DFT results

compound	symmetry	functional	result
Cs2Mg2Te3	C2/m	r2SCAN+rVV10	b-axis hole effective mass 0.52 m0; hole effective mass at 16° from [101] 5.9 m0; hole effective mass at 15° from [10−1] 10 m0
orthorhombic platinum(II) sulfate	I222, No. 23	r2SCAN+rVV10	m_h* along a 2.0 m0; hole effective mass along the c axis 10 m0
triclinic C20H16N4O4	P-1, No. 2	r2SCAN+rVV10	hole effective mass at 14° from the normal to the ac plane 3.4 m0; effective mass of holes at 15° to the c-axis 20 m0
orthorhombic ClF8Ta	Pcca, No. 54	r2SCAN+rVV10	m_h* along a 14 m0; b-axis hole effective mass 30 m0; hole effective mass along the c axis 43 m0
Ca2ScNbO6	P21/c	r2SCAN	m_h* (17° from c*) 3.6 m0; valence-band hole effective mass at an angle of 17° to a 5.3 m0; b-axis hole effective mass 7.8 m0
VSb(SeO3)4	P21/c	r2SCAN	b-axis hole effective mass 8.6 m0; hole effective mass along the c axis 8.9 m0; m_h* along a 35 m0
monoclinic Ca2N2O11Ti6	Cm, No. 8	r2SCAN	b-axis hole effective mass 0.42 m0; hole effective mass along the c axis 3.4 m0
rhombohedral ClCuPSm	R-3m, No. 166	r2SCAN+rVV10	m_h* (ab plane) 1.3 m0; hole effective mass along the c axis 18 m0